{"formula": "Na3Cd2FeO6", "sg": "C2/m", "xc": "hybrid DFT (HSE06)", "computed band-gap energy [eV]": 1.85}